Simulation summary

At the r2SCAN level, 3R-CaGe2 [R-3m] shows a rms displacement at 298 K (Ca, c) of 0.085 Å, a rms displacement at 298 K (Ca, perpendicular to c) of 0.101 Å, a rms displacement at 298 K (Ge, c) of 0.085 Å and a rms displacement at 298 K (Ge, perpendicular to c) of 0.088 Å.
At the r2SCAN level, Zn<sub>2</sub>PO<sub>5</sub>H [P-1, triclinic] shows a rms displacement at 298 K (P, a) of 0.075 Å, a rms displacement at 298 K (P, b) of 0.068 Å, a rms displacement at 298 K (P, c) of 0.073 Å, a rms displacement at 298 K (O, a) of 0.096 Å, a rms displacement at 298 K (O, b) of 0.088 Å and a rms displacement at 298 K (O, c) of 0.095 Å.